r2SCAN+rVV10 gives the NiSi(011)/YP(100) interface an ideal work of separation (W_sep) of 1.81 J m-2, a shortest interatomic distance across the interface of 2.26 Å and a V_CPD of 0.80 eV.
r2SCAN gives a neutral vacancy on the Co sublattice in RuCo2Ni (P4/mmm, No. 123) (simulation box of 32 atoms) a density of states within about 0.4 eV of the Fermi energy of 0.881 states/eV per atom, a spin polarisation in the vicinity of the Fermi level of -34.12 %, a total magnetization of the cell of 46.64 μ_B and a largest atomic spin magnetic moment of 2.095 μ_B.
r2SCAN+rVV10 predicts that In2HfI2Br4 (C2/m, No. 12) has a number of electrons in occupied 4p states per Br atom of 5.3 and a centroid of the occupied Br 4p PDOS (E_VBM = 0) of -2.45 eV.
r2SCAN+rVV10 predicts that Rb2CeUS4 (P2/m, No. 10) has a ΔEf of -1.9 eV/atom.
r2SCAN gives CuZn2Ga8 (P4/mmm, No. 123) a V/N of 17 Å3/atom.
r2SCAN predicts that Lu3TaO7 (P-1, No. 2) (remark: has imaginary modes) has a phonon ω_min (imaginary modes negative) of -46 cm-1 and a largest phonon frequency in the Brillouin zone of 915 cm-1.
rev-vdW-DF2 predicts that Ge2Bi2Se5 (R3m) has a VRH shear modulus G of 12.80 GPa, an E_VRH of 34.13 GPa, an elastic constant C11 of 67.04 GPa, an elastic constant C12 of 28.44 GPa, an elastic constant C13 of 20.55 GPa and an elastic constant C33 of 43.45 GPa.
r2SCAN with HSE06 band edges gives Mg on Sn's site in MgSn(BO3)2 (R-3) (in the growth that favours it most) (remark: further charges may be stable) a formation energy (charge -1, Fermi level at VBM) of 4.89 eV and a formation energy (charge -2, Fermi level at VBM) of 7.42 eV.